Computed values

According to DFT-r2SCAN, SrMg₃PbN₄ (space group Cm) has a cell volume of 263.5 Å³ and a number of formula units Z of 2.
At the r2SCAN+rVV10 level, Cu2ZnSiSeS3 (space group Cm) shows a conventional cell volume of 294.9 Å³ and a number of atoms in the cell of 16.
At the r2SCAN+rVV10 level, Pb₄As₃ (space group R-3m) shows a cell volume V (hexagonal axes, 21 atoms) of 589.5 Å³.
According to r2SCAN+rVV10, TlRhS₂ (space group R-3m) has a volume of the conventional unit cell (hexagonal axes) of 239.2 Å³ and a number of formula units Z of 3.
According to PET-OMat-S (machine-learned potential), Au2C (space group P63/mmc) has a conventional cell volume of 88.61 Å³ and a number of atoms in the cell of 6.
At the DFT-r2SCAN level, FeCoAl2 (space group I4/mmm) shows a conventional cell volume of 95.28 Å³ and a number of formula units Z of 2.
At the MACE-MPA-0 (machine-learned potential) level, YMn₂Si (space group R3m) shows a cell volume V (hexagonal axes, Z = 3) of 206.4 Å³.
At the AM05 level, MgNbCo₂ (space group P4/mmm) shows a cell volume (4 atoms) of 55.80 Å³.
According to DFT-PBEsol, KAsSiO (space group R3m) has a volume of the conventional unit cell (hexagonal axes) of 378.6 Å³ and a number of atoms in the cell of 12.
At the DFT-r2SCAN level, CdPbS₂ (space group R3m) shows a conventional cell volume (hexagonal axes, Z = 6) of 714.5 Å³.
According to DFT-r2SCAN, TiNb₂Mo₆ (space group P-1) has a volume of the conventional unit cell (9 atoms) of 144.9 Å³ and a volume per atom of 16.09 Å³.
According to DFT (LDA), Sr2Ni5Ge3 (space group R-3m) has a cell volume V (hexagonal axes) of 498.3 Å³ and a number of formula units Z of 3.
According to DFT-r2SCAN, CuPd₇S₈ (space group P2/m) has a unit-cell volume of 276.2 Å³ and a number of atoms in the cell of 16.
According to DFT-r2SCAN, MgHgTe2 (space group Pmn21) has a cell volume V of 277.1 Å³, a number of formula units Z of 2 and a volume per atom of 34.64 Å³.
According to revPBE, IrAs₃ (space group Im-3) has a cell volume V (32 atoms) of 640.0 Å³ and a volume per atom of 20.00 Å³.
At the mBEEF level, In₃AlP₂Sb₂ (space group P-4m2) shows a cell volume V (8 atoms) of 226.6 Å³.